{"compound": "Rh4Cu3LaO12", "space_group": "Im-3, #204", "method": "r2SCAN", "vibrational entropy (50 K) [J/(mol K)]": 18, "vibrational entropy (100 K) [J/(mol K)]": 82, "vibrational entropy (200 K) [J/(mol K)]": 234, "vibrational entropy (298 K) [J/(mol K)]": 370, "vibrational entropy (600 K) [J/(mol K)]": 668, "vibrational entropy (1000 K) [J/(mol K)]": 910}
{"compound": "In2CaO4", "space_group": "Cmcm, #63", "method": "r2SCAN", "vibrational entropy (50 K) [J/(mol K)]": 8.4, "vibrational entropy (100 K) [J/(mol K)]": 35.0, "vibrational entropy (200 K) [J/(mol K)]": 95.9, "vibrational entropy (298 K) [J/(mol K)]": 148.4, "vibrational entropy (600 K) [J/(mol K)]": 256.9, "vibrational entropy (1000 K) [J/(mol K)]": 343.0}
{"compound": "La4O4S3", "space_group": "Amm2, #38", "method": "r2SCAN", "vibrational entropy (50 K) [J/(mol K)]": 26, "vibrational entropy (100 K) [J/(mol K)]": 89, "vibrational entropy (200 K) [J/(mol K)]": 209, "vibrational entropy (298 K) [J/(mol K)]": 300, "vibrational entropy (600 K) [J/(mol K)]": 478, "vibrational entropy (1000 K) [J/(mol K)]": 616}
{"compound": "HgAg2GeTe3Se", "space_group": "Cm, #8", "method": "r2SCAN+rVV10", "vibrational entropy (50 K) [J/(mol K)]": 96.0, "vibrational entropy (100 K) [J/(mol K)]": 188.0, "vibrational entropy (200 K) [J/(mol K)]": 309.6, "vibrational entropy (298 K) [J/(mol K)]": 385.6, "vibrational entropy (600 K) [J/(mol K)]": 523.2, "vibrational entropy (1000 K) [J/(mol K)]": 624.8}
{"compound": "elpasolite Cs2LiYCl6", "space_group": "Fm-3m", "method": "r2SCAN+rVV10", "vibrational entropy (50 K) [J/(mol K)]": 69, "vibrational entropy (100 K) [J/(mol K)]": 170, "vibrational entropy (200 K) [J/(mol K)]": 313, "vibrational entropy (298 K) [J/(mol K)]": 406, "vibrational entropy (600 K) [J/(mol K)]": 576, "vibrational entropy (1000 K) [J/(mol K)]": 702}
{"compound": "AlB2-type ScB2", "method": "r2SCAN", "vibrational entropy (50 K) [J/(mol K)]": 0.3, "vibrational entropy (100 K) [J/(mol K)]": 3.3, "vibrational entropy (200 K) [J/(mol K)]": 17.1, "vibrational entropy (298 K) [J/(mol K)]": 33.3, "vibrational entropy (600 K) [J/(mol K)]": 74.1, "vibrational entropy (1000 K) [J/(mol K)]": 109.2}
{"compound": "Ru2MgSr6O12", "space_group": "C2/m, #12", "method": "r2SCAN", "vibrational entropy (50 K) [J/(mol K)]": 34, "vibrational entropy (100 K) [J/(mol K)]": 130, "vibrational entropy (200 K) [J/(mol K)]": 328, "vibrational entropy (298 K) [J/(mol K)]": 485, "vibrational entropy (600 K) [J/(mol K)]": 811, "vibrational entropy (1000 K) [J/(mol K)]": 1069}
{"compound": "GaScZnO4", "space_group": "Imma, #74", "method": "r2SCAN", "vibrational entropy (50 K) [J/(mol K)]": 5.6, "vibrational entropy (100 K) [J/(mol K)]": 25.9, "vibrational entropy (200 K) [J/(mol K)]": 78.4, "vibrational entropy (298 K) [J/(mol K)]": 126.0, "vibrational entropy (600 K) [J/(mol K)]": 231.7, "vibrational entropy (1000 K) [J/(mol K)]": 316.4}
{"compound": "KErO2", "space_group": "R-3m", "method": "r2SCAN", "vibrational entropy (50 K) [J/(mol K)]": 7.6, "vibrational entropy (100 K) [J/(mol K)]": 28.0, "vibrational entropy (200 K) [J/(mol K)]": 68.8, "vibrational entropy (298 K) [J/(mol K)]": 100.8, "vibrational entropy (600 K) [J/(mol K)]": 164.8, "vibrational entropy (1000 K) [J/(mol K)]": 214.4}
{"compound": "ordered In0.875Ga0.125P", "space_group": "F-43m, #216", "method": "r2SCAN+rVV10", "vibrational entropy (50 K) [J/(mol K)]": 8.4, "vibrational entropy (100 K) [J/(mol K)]": 22.0, "vibrational entropy (200 K) [J/(mol K)]": 45.0, "vibrational entropy (298 K) [J/(mol K)]": 62.0, "vibrational entropy (600 K) [J/(mol K)]": 94.8, "vibrational entropy (1000 K) [J/(mol K)]": 120.0}
{"compound": "CaMn2P2", "space_group": "P-3m1", "method": "r2SCAN", "vibrational entropy (50 K) [J/(mol K)]": 8.0, "vibrational entropy (100 K) [J/(mol K)]": 36.5, "vibrational entropy (200 K) [J/(mol K)]": 95.0, "vibrational entropy (298 K) [J/(mol K)]": 138.5, "vibrational entropy (600 K) [J/(mol K)]": 221.5, "vibrational entropy (1000 K) [J/(mol K)]": 284.0}
{"compound": "BaNdCuO5B", "space_group": "P4bm, #100", "method": "r2SCAN", "vibrational entropy (50 K) [J/(mol K)]": 15.3, "vibrational entropy (100 K) [J/(mol K)]": 54.9, "vibrational entropy (200 K) [J/(mol K)]": 133.2, "vibrational entropy (298 K) [J/(mol K)]": 195.3, "vibrational entropy (600 K) [J/(mol K)]": 326.7, "vibrational entropy (1000 K) [J/(mol K)]": 434.7}
{"compound": "In4Sb2S9", "space_group": "P-3c1, #165", "method": "r2SCAN", "vibrational entropy (50 K) [J/(mol K)]": 72, "vibrational entropy (100 K) [J/(mol K)]": 195, "vibrational entropy (200 K) [J/(mol K)]": 393, "vibrational entropy (298 K) [J/(mol K)]": 528, "vibrational entropy (600 K) [J/(mol K)]": 780, "vibrational entropy (1000 K) [J/(mol K)]": 969}
{"compound": "ScMgCu3Se4", "space_group": "P-43m, #215", "method": "r2SCAN", "vibrational entropy (50 K) [J/(mol K)]": 46.8, "vibrational entropy (100 K) [J/(mol K)]": 128.7, "vibrational entropy (200 K) [J/(mol K)]": 252.0, "vibrational entropy (298 K) [J/(mol K)]": 333.9, "vibrational entropy (600 K) [J/(mol K)]": 486.0, "vibrational entropy (1000 K) [J/(mol K)]": 599.4}
{"compound": "CoAlCr4S8", "space_group": "F-43m", "method": "r2SCAN", "vibrational entropy (50 K) [J/(mol K)]": 15, "vibrational entropy (100 K) [J/(mol K)]": 73, "vibrational entropy (200 K) [J/(mol K)]": 211, "vibrational entropy (298 K) [J/(mol K)]": 325, "vibrational entropy (600 K) [J/(mol K)]": 552, "vibrational entropy (1000 K) [J/(mol K)]": 725}
{"compound": "CaMg2Bi2", "space_group": "P-3m1", "method": "r2SCAN+rVV10", "vibrational entropy (50 K) [J/(mol K)]": 32.0, "vibrational entropy (100 K) [J/(mol K)]": 79.5, "vibrational entropy (200 K) [J/(mol K)]": 150.5, "vibrational entropy (298 K) [J/(mol K)]": 197.0, "vibrational entropy (600 K) [J/(mol K)]": 282.0, "vibrational entropy (1000 K) [J/(mol K)]": 345.0}
{"compound": "MgZnS2", "space_group": "Pmn21", "method": "r2SCAN", "vibrational entropy (50 K) [J/(mol K)]": 9.6, "vibrational entropy (100 K) [J/(mol K)]": 32.4, "vibrational entropy (200 K) [J/(mol K)]": 76.0, "vibrational entropy (298 K) [J/(mol K)]": 109.6, "vibrational entropy (600 K) [J/(mol K)]": 174.8, "vibrational entropy (1000 K) [J/(mol K)]": 224.8}
{"compound": "RbGeIO6", "space_group": "P312, #149", "method": "r2SCAN", "vibrational entropy (50 K) [J/(mol K)]": 19.8, "vibrational entropy (100 K) [J/(mol K)]": 54.0, "vibrational entropy (200 K) [J/(mol K)]": 119.7, "vibrational entropy (298 K) [J/(mol K)]": 177.3, "vibrational entropy (600 K) [J/(mol K)]": 307.8, "vibrational entropy (1000 K) [J/(mol K)]": 415.8}
{"compound": "Cd2Ba2Sb3", "space_group": "C2/m, #12", "method": "r2SCAN+rVV10", "vibrational entropy (50 K) [J/(mol K)]": 65.1, "vibrational entropy (100 K) [J/(mol K)]": 154.0, "vibrational entropy (200 K) [J/(mol K)]": 264.6, "vibrational entropy (298 K) [J/(mol K)]": 332.5, "vibrational entropy (600 K) [J/(mol K)]": 453.6, "vibrational entropy (1000 K) [J/(mol K)]": 542.5}
{"compound": "Pd3B", "space_group": "Pnma, #62", "method": "r2SCAN", "vibrational entropy (50 K) [J/(mol K)]": 11.6, "vibrational entropy (100 K) [J/(mol K)]": 40.4, "vibrational entropy (200 K) [J/(mol K)]": 88.4, "vibrational entropy (298 K) [J/(mol K)]": 122.8, "vibrational entropy (600 K) [J/(mol K)]": 188.4, "vibrational entropy (1000 K) [J/(mol K)]": 238.4}
{"compound": "InAuTe2", "space_group": "I-42m, #121", "method": "r2SCAN+rVV10", "vibrational entropy (50 K) [J/(mol K)]": 48.0, "vibrational entropy (100 K) [J/(mol K)]": 96.0, "vibrational entropy (200 K) [J/(mol K)]": 157.6, "vibrational entropy (298 K) [J/(mol K)]": 196.0, "vibrational entropy (600 K) [J/(mol K)]": 264.8, "vibrational entropy (1000 K) [J/(mol K)]": 315.6}
{"compound": "Ta2SrBaO7", "space_group": "Immm, #71", "method": "r2SCAN", "vibrational entropy (50 K) [J/(mol K)]": 22, "vibrational entropy (100 K) [J/(mol K)]": 74, "vibrational entropy (200 K) [J/(mol K)]": 175, "vibrational entropy (298 K) [J/(mol K)]": 255, "vibrational entropy (600 K) [J/(mol K)]": 424, "vibrational entropy (1000 K) [J/(mol K)]": 558}
{"compound": "Mn4Ho8Ba5O21", "space_group": "I4/m, #87", "method": "r2SCAN+U", "vibrational entropy (50 K) [J/(mol K)]": 80, "vibrational entropy (100 K) [J/(mol K)]": 277, "vibrational entropy (200 K) [J/(mol K)]": 661, "vibrational entropy (298 K) [J/(mol K)]": 958, "vibrational entropy (600 K) [J/(mol K)]": 1562, "vibrational entropy (1000 K) [J/(mol K)]": 2033}
{"compound": "Ca3SeO10Te2", "space_group": "P21, #4", "method": "r2SCAN", "vibrational entropy (50 K) [J/(mol K)]": 37, "vibrational entropy (100 K) [J/(mol K)]": 114, "vibrational entropy (200 K) [J/(mol K)]": 258, "vibrational entropy (298 K) [J/(mol K)]": 371, "vibrational entropy (600 K) [J/(mol K)]": 610, "vibrational entropy (1000 K) [J/(mol K)]": 803}